First-principles data

Crystal; Space group; Case; Theory; Remark; Surface formation energy [J m-2]
tantalum dioxide (TaO₂); P2₁/c, #14; (010) surface plane, 9.6 Å thick film; optB88-vdW; doubtful: it includes the strain energy of another functional's geometry; 1.54
Rb₂YScS₄; P3̄m1, #164; (112̄0) surface plane, 3.9 Å thick film; r2SCAN; -; 0.42
NaBa₂BrO₆; Fm3̄m, #225; (210) surface plane; r2SCAN; -; 0.88
chalcopyrite lithium indium diselenide; -; (110) surface plane; r2SCAN; -; 0.46
POClF2; Pnma; (210) surface; r2SCAN+rVV10; -; 0.12
AgAl; P4/nmm, #129; (100) surface plane, 4.3 Å thick film; HSE06; doubtful: it includes the strain energy of another functional's geometry; 1.02
CoNiInSb; P2₁, #4; (100) surface plane, 19.4 Å thick film; PBEsol; -; 0.75
Ba₂FeBiO₆; Fm3̄m, #225; (110) surface plane, 8.7 Å thick film; PBEsol; not the ground state; 0.84
Rb2KTcO4; I-4; (100) surface, 9.5 Å film; r2SCAN; -; 0.39
YAu₄; I4/m, #87; (110) surface plane; r2SCAN; -; 1.09
Au3SnP7; P21/m; (010) surface, ending in half a plane of AuSnP over Au; r2SCAN; -; 0.70
Hf2S; P-3m1; (11-20) surface, 8.5 Å film; PBEsol; -; 1.94
Zn₈Ga₄TaSb₃N₁₆; P1, #1; (13̄0) surface plane; r2SCAN; -; 1.40
CaNi₂F₆; Pbcn, #60; (110) surface plane; r2SCAN; -; 0.74
Na₂Zn₂O₃; P2₁/c, #14; (100) surface plane; r2SCAN; perhaps lowered by a distortion; 0.77
ScWN3; P21/m; (010) surface, 3.5 Å film; TM; doubtful: it includes the strain energy of another functional's geometry; 1.33